[GGA-PBEsol] Ni6Pd2Fe (space group C2/m), (1 0 0) surface, slab thickness = 10.2 Å: surface formation energy = 2.73 J/m^2
[r2SCAN + spin-orbit coupling] Zn3WN4 (space group Pmn21), electrons: S (900 K, doping 1e+18 cm⁻³) = -813 μV K⁻¹, S (900 K, doping 1e+19 cm⁻³) = -615 μV K⁻¹, S (900 K, doping 1e+20 cm⁻³) = -417 μV K⁻¹, S (900 K, doping 1e+21 cm⁻³) = -224 μV K⁻¹
[r2SCAN+rVV10] Pm-3n W(110) on Cmcm Fe3Al2Si4(010): work of separation = 5.25 J/m^2, shortest film–substrate distance = 2.46 Å, CPD = -0.442 eV
[r²SCAN] Ta2Mn3Os (space group R-3m): volume = 14.4 Å³ per atom
[HSE06 + spin-orbit coupling] Ba2MgGa2P4 (space group C2/m): thermoelectric power of the undoped crystal at 600 K with density-of-states scattering = -484 μV K⁻¹, thermoelectric power of the undoped crystal at 900 K with density-of-states scattering = -336 μV K⁻¹
[r2SCAN+rVV10] TeSe2 (space group C2): effective mass of holes at 9° to the ab-plane normal = 0.20 m₀, b-axis hole effective mass = 0.40 m₀, m_h at 9° to [100] = 0.46 m₀
[r²SCAN] SrSe2 (space group C2/c): volume = 29.4 Å³ per atom
[HSE] Rh2La2AsPO2 (space group P4mm): highest Rh on-site moment magnitude within atom-centered spheres = 0.31 Bohr magnetons
[r²SCAN] Sc5GeO5 (space group C2/m): Sc–O nearest-neighbor distance = 1.94 Å, Sc–Ge nearest-neighbor distance = 2.39 Å
[r2SCAN + spin-orbit coupling] C14H14ClN (space group P-1): spin splitting ΔE_VB = 0.00 meV, spin-splitting parameter α of the valence band = 0.00 eV Å, SOC-induced conduction-band spin splitting = 0.00 meV, conduction-band spin-splitting coefficient α = 0.00 eV Å
[r²SCAN] InAlTe2 (space group I4/mcm): volume = 31.3 Å³ per atom
[r2SCAN with HSE06 band edges] MgSrB2O5 (space group P21/c), Be_{B}, Wyckoff site 4e at 0.18, 0.09, 0.43, growth conditions giving the lowest defect formation energy: formation energy for E_F in the middle of the band gap = 1.06 eV
[SevenNet-0 (machine-learned potential)] HfV2MoO6 (space group R3) (remark: doubtful: it relaxed to a cell whose proportions differ from the given one's by over 8%): bulk modulus = 133 GPa
[r²SCAN] GaBe2CuSe4 (space group I-42m), (1 0 2) surface: valence band maximum below the vacuum level = 5.22 eV
[HSE] Mg2C (space group Fm-3m), Li on Mg's site: (0/-) acceptor level above the valence band = 0.09 eV, (0/-) acceptor level below the conduction band = 1.31 eV
[r²SCAN] CuGe3 (space group P63/mmc): volume = 19.9 Å³ per atom
[HSE] Mn4CeS8 (space group R-3m): calculated electronic band gap = 0.00 eV
[r²SCAN] BaIrAsF (space group P4/nmm): electronic density of states N(E_F) with SO coupling = 0.36 per eV per atom
[r2SCAN+rVV10] C24H24F6PS16 (space group P-1): interband contribution to ε_2 at 3 eV = 1.2, interband contribution to ε_2 at 5 eV = 1.9
[HSE] Sr4O4Se3 (space group Pm): calculated electronic band gap = 3.35 eV
[r²SCAN] BiCoLa4 (space group C2/c): worst-axis resistivity scaling figure of merit ρ_0 × λ = 60.6 ×10⁻¹⁶ Ω m²
[HSE] In2CaBa2P4 (space group C2/m): calculated electronic band gap = 1.14 eV
[r²SCAN] Ba3Ge2B6O16 (space group P-1): band center of the strongest IR absorption = 914 1/cm, intensity of the strongest infrared line = 3295 km/mol, sum of infrared (IR) band intensities = 22039 km/mol, max. polar LO freq. = 1430 1/cm
[r²SCAN] In4ZnAg3Ba2 (space group P-4m2): density = 6.99 g/cm3